DFT results

Compound; Space group; System; Functional; Remark; Result
Bi4 P6 Se18; P1̄; substitutional N impurity at the Se site, Wyckoff site 2i, x = 0.3, y = 0.19, z = 0.24; r2SCAN+rVV10 with HSE06 band edges; further charges may be stable; "ZPL (e⁻ capture at q = 0) 1.72 eV; reorganization energy for electron capture by the q = 0 defect 0.61 eV; mean phonon energy Eph for capture of an electron by the 0 charge state 23 meV; S (Huang–Rhys, lower bound) for e⁻ capture at q = 0 26.2; classical barrier for nonradiative electron capture in the 0 charge state 0.50 eV; peak photon energy emitted if electron capture by the 0 charge state is radiative 1.11 eV"
Y4GeO8; Pnma; Y vacancy, site 4c at 0.22 0.25 0.03; r2SCAN with HSE06 band edges; -; "ZPL (e⁻ capture at q = -2) 3.18 eV; reorganization energy for electron capture by the q = -2 defect 1.20 eV; mean phonon energy Eph for capture of an electron by the -2 charge state 54 meV; S (Huang–Rhys, lower bound) for e⁻ capture at q = -2 22.3; classical barrier for nonradiative electron capture in the -2 charge state 0.82 eV; peak photon energy emitted if electron capture by the -2 charge state is radiative 1.98 eV"
ordered Hf₀.₅Ti₀.₅O₂; P1̄; substitutional F impurity at the O site, Wyckoff site 2i, x = 0.22, y = 0.08, z = 0.88; HSE06 hybrid DFT; -; "ZPL for capture of a valence-band hole (initial charge state 0) 3.69 eV; E_rel (h⁺ capture at q = 0) 0.94 eV; avg. phonon energy (h⁺ capture at q = 0) 79 meV; lower bound on the electron–phonon coupling strength (Huang–Rhys S) for hole capture at defect charge 0 11.9; classical barrier ΔEb for non-radiative hole capture in the 0 charge state 2.00 eV; photoluminescence peak energy for radiative recombination of a valence-band hole with the defect in charge state 0 2.74 eV"
Cd1 Cu2 S2 Sn1 Te2; Fmm2; substitutional Sb impurity at the Sn site; r2SCAN+rVV10 with HSE06 band edges; -; "ZPL (e⁻ capture at q = +1) 0.29 eV; reorganization energy for electron capture by the q = +1 defect 0.19 eV; mean phonon energy Eph for capture of an electron by the +1 charge state 24 meV; S (Huang–Rhys, lower bound) for e⁻ capture at q = +1 7.7; classical barrier for nonradiative electron capture in the +1 charge state 0.01 eV"
alpha-aluminum arsenate; -; substitutional Mg impurity at the Al site; r2SCAN with HSE06 band edges; further charges may be stable; "ZPL (e⁻ capture at q = 0) 3.97 eV; reorganization energy for electron capture by the q = 0 defect 1.37 eV; mean phonon energy Eph for capture of an electron by the 0 charge state 70 meV; S (Huang–Rhys, lower bound) for e⁻ capture at q = 0 19.5; classical barrier for nonradiative electron capture in the 0 charge state 1.23 eV; peak photon energy emitted if electron capture by the 0 charge state is radiative 2.60 eV"
beta-lead(II) oxide; -; O vacancy; r2SCAN+rVV10 with HSE06 band edges; further charges may be stable; "ZPL for capture of a valence-band hole (initial charge state 0) 1.88 eV; E_rel (h⁺ capture at q = 0) 0.47 eV; avg. phonon energy (h⁺ capture at q = 0) 33 meV; lower bound on the electron–phonon coupling strength (Huang–Rhys S) for hole capture at defect charge 0 14.1; classical barrier ΔEb for non-radiative hole capture in the 0 charge state 1.07 eV; photoluminescence peak energy for radiative recombination of a valence-band hole with the defect in charge state 0 1.41 eV"
SrAl2O4; P63; O vacancy, site 6c at 0.09 0.37 0.51; r2SCAN with HSE06 band edges; further charges may be stable; "ZPL for capture of a valence-band hole (initial charge state 0) 3.38 eV; E_rel (h⁺ capture at q = 0) 1.51 eV; avg. phonon energy (h⁺ capture at q = 0) 66 meV; lower bound on the electron–phonon coupling strength (Huang–Rhys S) for hole capture at defect charge 0 23.0; classical barrier ΔEb for non-radiative hole capture in the 0 charge state 0.58 eV; photoluminescence peak energy for radiative recombination of a valence-band hole with the defect in charge state 0 1.88 eV"
ordered Ga₀.₂Al₀.₈P; Imm2; P antisite on the Ga site; r2SCAN with HSE06 band edges; -; "ZPL for capture of a valence-band hole (initial charge state +1) 1.24 eV; E_rel (h⁺ capture at q = +1) 0.24 eV; avg. phonon energy (h⁺ capture at q = +1) 41 meV; lower bound on the electron–phonon coupling strength (Huang–Rhys S) for hole capture at defect charge +1 5.8; classical barrier ΔEb for non-radiative hole capture in the +1 charge state 1.06 eV; photoluminescence peak energy for radiative recombination of a valence-band hole with the defect in charge state +1 1.00 eV"
rhombohedral lithium niobate; R3c; substitutional P impurity at the Nb site; r2SCAN with HSE06 band edges; further charges may be stable; "ZPL (e⁻ capture at q = +2) 3.00 eV; reorganization energy for electron capture by the q = +2 defect 2.32 eV; mean phonon energy Eph for capture of an electron by the +2 charge state 26 meV; S (Huang–Rhys, lower bound) for e⁻ capture at q = +2 88.0; classical barrier for nonradiative electron capture in the +2 charge state 0.05 eV"
ordered CdSe₀.₅S₀.₅; P3m1; S antisite on the Cd site, on the 1b lattice site, (x, y, z) = (1/3, 2/3, 0.48); r2SCAN+rVV10 with HSE06 band edges; -; "ZPL for capture of a valence-band hole (initial charge state -1) 1.12 eV; E_rel (h⁺ capture at q = -1) 0.62 eV; photoluminescence peak energy for radiative recombination of a valence-band hole with the defect in charge state -1 0.50 eV; emission linewidth at room temperature for hole capture by the -1 charge state 0.43 eV"
Ba3 O9 W2; R3̄c; substitutional Y impurity at the Ba site; r2SCAN with HSE06 band edges; further charges may be stable; ZPL for capture of a valence-band hole (initial charge state -1) 3.84 eV
Ba2MgMoO6; Fm-3m; Nb on Mo's site; r2SCAN with HSE06 band edges; -; "ZPL (e⁻ capture at q = 0) 2.59 eV; reorganization energy for electron capture by the q = 0 defect 0.92 eV; mean phonon energy Eph for capture of an electron by the 0 charge state 51 meV; S (Huang–Rhys, lower bound) for e⁻ capture at q = 0 17.8; classical barrier for nonradiative electron capture in the 0 charge state 0.76 eV; peak photon energy emitted if electron capture by the 0 charge state is radiative 1.67 eV"
Mg2 O3 Zn1; Cmc2₁; substitutional Li impurity at the Mg site; r2SCAN with HSE06 band edges; further charges may be stable; "ZPL (e⁻ capture at q = 0) 2.78 eV; reorganization energy for electron capture by the q = 0 defect 0.90 eV; mean phonon energy Eph for capture of an electron by the 0 charge state 55 meV; S (Huang–Rhys, lower bound) for e⁻ capture at q = 0 16.2; classical barrier for nonradiative electron capture in the 0 charge state 0.98 eV; peak photon energy emitted if electron capture by the 0 charge state is radiative 1.88 eV"
Al2 Ga3 P3 S3; Pmm2; P vacancy, multiplicity 1, Wyckoff letter c, fractional position 0.5, 0, 0.74; r2SCAN with HSE06 band edges; further charges may be stable; "ZPL (e⁻ capture at q = 0) 1.53 eV; reorganization energy for electron capture by the q = 0 defect 0.56 eV; mean phonon energy Eph for capture of an electron by the 0 charge state 20 meV; S (Huang–Rhys, lower bound) for e⁻ capture at q = 0 28.6; classical barrier for nonradiative electron capture in the 0 charge state 0.42 eV; peak photon energy emitted if electron capture by the 0 charge state is radiative 0.97 eV"
In4 O12 Sn3; P1; In antisite on the Sn site, site at 0.26 0.08 0.54, multiplicity 1, Wyckoff letter a; r2SCAN with HSE06 band edges; -; "ZPL (e⁻ capture at q = 0) 1.81 eV; reorganization energy for electron capture by the q = 0 defect 1.05 eV; mean phonon energy Eph for capture of an electron by the 0 charge state 47 meV; S (Huang–Rhys, lower bound) for e⁻ capture at q = 0 22.3; classical barrier for nonradiative electron capture in the 0 charge state 0.14 eV; peak photon energy emitted if electron capture by the 0 charge state is radiative 0.76 eV"
4H-silicon carbide; -; substitutional O impurity at the C site, on the 2b lattice site, (x, y, z) = (1/3, 2/3, 0.44); DD-RSH-CAM; further charges may be stable; "ZPL for capture of a valence-band hole (initial charge state +1) 2.18 eV; E_rel (h⁺ capture at q = +1) 0.50 eV; avg. phonon energy (h⁺ capture at q = +1) 72 meV; lower bound on the electron–phonon coupling strength (Huang–Rhys S) for hole capture at defect charge +1 6.9; classical barrier ΔEb for non-radiative hole capture in the +1 charge state 1.43 eV; photoluminescence peak energy for radiative recombination of a valence-band hole with the defect in charge state +1 1.68 eV"
strontium vanadate fluorapatite (Sr₅V₃O₁₂F); -; substitutional La impurity at the Sr site, 4f site at (1/3, 2/3, 0.0); r2SCAN with HSE06 band edges; further charges may be stable; "ZPL for capture of a valence-band hole (initial charge state 0) 4.68 eV; E_rel (h⁺ capture at q = 0) 0.45 eV; avg. phonon energy (h⁺ capture at q = 0) 83 meV; lower bound on the electron–phonon coupling strength (Huang–Rhys S) for hole capture at defect charge 0 5.5; classical barrier ΔEb for non-radiative hole capture in the 0 charge state 9.88 eV; photoluminescence peak energy for radiative recombination of a valence-band hole with the defect in charge state 0 4.23 eV"
lithium hafnate (Li₂HfO₃); C2/c; substitutional F impurity at the O site, 8f site, fractional coordinates 0.23, 0.42, 0.51; r2SCAN with HSE06 band edges; further charges may be stable; "ZPL for capture of a valence-band hole (initial charge state 0) 5.34 eV; E_rel (h⁺ capture at q = 0) 1.37 eV; avg. phonon energy (h⁺ capture at q = 0) 65 meV; lower bound on the electron–phonon coupling strength (Huang–Rhys S) for hole capture at defect charge 0 21.2; classical barrier ΔEb for non-radiative hole capture in the 0 charge state 2.89 eV; photoluminescence peak energy for radiative recombination of a valence-band hole with the defect in charge state 0 3.97 eV"
orthorhombic lithium hexafluoroaluminate; -; substitutional Mg impurity at the Al site; r2SCAN with HSE06 band edges; further charges may be stable; "ZPL (e⁻ capture at q = 0) 7.38 eV; reorganization energy for electron capture by the q = 0 defect 2.17 eV; mean phonon energy Eph for capture of an electron by the 0 charge state 55 meV; S (Huang–Rhys, lower bound) for e⁻ capture at q = 0 39.3; classical barrier for nonradiative electron capture in the 0 charge state 3.11 eV; peak photon energy emitted if electron capture by the 0 charge state is radiative 5.20 eV"
N3 Sr2 Ta1; C2/c; substitutional vanadium impurity at the Ta site; r2SCAN with HSE06 band edges; further charges may be stable; "ZPL for capture of a valence-band hole (initial charge state -1) 3.04 eV; E_rel (h⁺ capture at q = -1) 0.56 eV; avg. phonon energy (h⁺ capture at q = -1) 81 meV; lower bound on the electron–phonon coupling strength (Huang–Rhys S) for hole capture at defect charge -1 6.9; classical barrier ΔEb for non-radiative hole capture in the -1 charge state 2.75 eV; photoluminescence peak energy for radiative recombination of a valence-band hole with the defect in charge state -1 2.48 eV"
cesium hexafluorobismuthate (CsBiF₆); R3̄; substitutional Sn impurity at the Bi site; r2SCAN with HSE06 band edges; further charges may be stable; "ZPL (e⁻ capture at q = 0) 1.79 eV; reorganization energy for electron capture by the q = 0 defect 1.45 eV; mean phonon energy Eph for capture of an electron by the 0 charge state 40 meV; S (Huang–Rhys, lower bound) for e⁻ capture at q = 0 36.4; classical barrier for nonradiative electron capture in the 0 charge state 0.02 eV"
cubic dicalcium germanide; -; substitutional Cr impurity at the Ca site; r2SCAN with HSE06 band edges; -; "ZPL (e⁻ capture at q = +1) 0.61 eV; reorganization energy for electron capture by the q = +1 defect 0.17 eV; mean phonon energy Eph for capture of an electron by the +1 charge state 19 meV; S (Huang–Rhys, lower bound) for e⁻ capture at q = +1 9.1; classical barrier for nonradiative electron capture in the +1 charge state 0.29 eV; peak photon energy emitted if electron capture by the +1 charge state is radiative 0.45 eV"
LiPrO2; P21/c; Fe on Li's site; r2SCAN with HSE06 band edges; further charges may be stable; "ZPL (e⁻ capture at q = +2) 2.79 eV; reorganization energy for electron capture by the q = +2 defect 1.04 eV; mean phonon energy Eph for capture of an electron by the +2 charge state 59 meV; S (Huang–Rhys, lower bound) for e⁻ capture at q = +2 17.5; peak photon energy emitted if electron capture by the +2 charge state is radiative 1.75 eV"
SrZnAsF; P4/nmm; O on As's site; r2SCAN with HSE06 band edges; further charges may be stable; "ZPL for capture of a valence-band hole (initial charge state -1) 0.95 eV; classical barrier ΔEb for non-radiative hole capture in the -1 charge state 0.06 eV"
dolomite-type barium titanium borate; -; H at an interstitial site; r2SCAN with HSE06 band edges; The perfect crystal gains by a distortion that a defect or a carrier set off in another calculation, so it is probably unstable at 0 K, and these numbers are for the undistorted form; "ZPL for capture of a valence-band hole (initial charge state 0) 3.24 eV; E_rel (h⁺ capture at q = 0) 1.02 eV; avg. phonon energy (h⁺ capture at q = 0) 100 meV; classical barrier ΔEb for non-radiative hole capture in the 0 charge state 1.21 eV; photoluminescence peak energy for radiative recombination of a valence-band hole with the defect in charge state 0 2.22 eV; emission linewidth at room temperature for hole capture by the 0 charge state 0.77 eV"
BaSm2PtO5; P4/mbm; Pt on Sm's site; r2SCAN with HSE06 band edges; -; "ZPL for capture of a valence-band hole (initial charge state -2) 2.23 eV; E_rel (h⁺ capture at q = -2) 0.81 eV; avg. phonon energy (h⁺ capture at q = -2) 40 meV; classical barrier ΔEb for non-radiative hole capture in the -2 charge state 0.62 eV; photoluminescence peak energy for radiative recombination of a valence-band hole with the defect in charge state -2 1.42 eV; emission linewidth at room temperature for hole capture by the -2 charge state 0.53 eV"
Cu1 Nb1 O3; C2/m; H at an interstitial site; r2SCAN with HSE06 band edges; -; "ZPL for capture of a valence-band hole (initial charge state 0) 1.74 eV; E_rel (h⁺ capture at q = 0) 0.32 eV; avg. phonon energy (h⁺ capture at q = 0) 82 meV; lower bound on the electron–phonon coupling strength (Huang–Rhys S) for hole capture at defect charge 0 3.9; classical barrier ΔEb for non-radiative hole capture in the 0 charge state 1.58 eV; photoluminescence peak energy for radiative recombination of a valence-band hole with the defect in charge state 0 1.42 eV"
strontium zinc tungstate (Sr₂ZnWO₆); P2₁/c; H at an interstitial site; r2SCAN with HSE06 band edges; The perfect crystal gains by a distortion that a defect or a carrier set off in another calculation, so it is probably unstable at 0 K, and these numbers are for the undistorted form; "ZPL for capture of a valence-band hole (initial charge state 0) 3.66 eV; E_rel (h⁺ capture at q = 0) 0.98 eV; avg. phonon energy (h⁺ capture at q = 0) 73 meV; lower bound on the electron–phonon coupling strength (Huang–Rhys S) for hole capture at defect charge 0 13.5; classical barrier ΔEb for non-radiative hole capture in the 0 charge state 1.84 eV; photoluminescence peak energy for radiative recombination of a valence-band hole with the defect in charge state 0 2.68 eV"
B-tantalum pentoxide; -; substitutional Al impurity at the Ta site; r2SCAN with HSE06 band edges; further charges may be stable; "ZPL (e⁻ capture at q = -1) 3.44 eV; reorganization energy for electron capture by the q = -1 defect 1.78 eV; mean phonon energy Eph for capture of an electron by the -1 charge state 53 meV; S (Huang–Rhys, lower bound) for e⁻ capture at q = -1 33.3; classical barrier for nonradiative electron capture in the -1 charge state 0.39 eV; peak photon energy emitted if electron capture by the -1 charge state is radiative 1.66 eV"
As1 Ba1 Li1; P6̄m2; substitutional C impurity at the As site; r2SCAN+rVV10 with HSE06 band edges; -; "ZPL for capture of a valence-band hole (initial charge state -1) 0.89 eV; E_rel (h⁺ capture at q = -1) 0.32 eV; avg. phonon energy (h⁺ capture at q = -1) 26 meV; lower bound on the electron–phonon coupling strength (Huang–Rhys S) for hole capture at defect charge -1 12.3; classical barrier ΔEb for non-radiative hole capture in the -1 charge state 0.24 eV; photoluminescence peak energy for radiative recombination of a valence-band hole with the defect in charge state -1 0.56 eV"
Cu2WO4; P-1; Zn on Cu's site, site 2i at 0.22 0.7 0.4; r2SCAN with HSE06 band edges; -; "ZPL for capture of a valence-band hole (initial charge state 0) 1.58 eV; E_rel (h⁺ capture at q = 0) 0.25 eV; avg. phonon energy (h⁺ capture at q = 0) 60 meV; classical barrier ΔEb for non-radiative hole capture in the 0 charge state 1.80 eV; photoluminescence peak energy for radiative recombination of a valence-band hole with the defect in charge state 0 1.33 eV; emission linewidth at room temperature for hole capture by the 0 charge state 0.32 eV"
Suzuki phase Na₆CdCl₈; -; substitutional O impurity at the Cl site, Wyckoff 24e, x = 0.24, y = 0, z = 0; r2SCAN with HSE06 band edges; -; "ZPL (e⁻ capture at q = 0) 2.98 eV; reorganization energy for electron capture by the q = 0 defect 1.59 eV; mean phonon energy Eph for capture of an electron by the 0 charge state 22 meV; S (Huang–Rhys, lower bound) for e⁻ capture at q = 0 72.8; classical barrier for nonradiative electron capture in the 0 charge state 0.30 eV; peak photon energy emitted if electron capture by the 0 charge state is radiative 1.38 eV"